hybrid DFT (HSE06) gives Cs2PdZnBr6 (I4/mmm) a calculated smallest direct gap of 2.606 eV and a median energy of the optical transitions of 8.363 eV.